Calculated properties

PBEsol gives Ca2ZnO2ClBr [I4mm] a cell volume (14 atoms) of 239.5 Å³.